At the HSEsol level, orthorhombic RuCo2IrRh2Al6 (space group Pmm2, orthorhombic) (Pmm2 site ordering, fraction of unlike pairs = 17%) (remark: doubtful: it includes the strain energy of another functional's geometry) shows a relative energy vs. the Pmm2 ordering with 33% heteroatomic pairs of -29.04 meV/atom.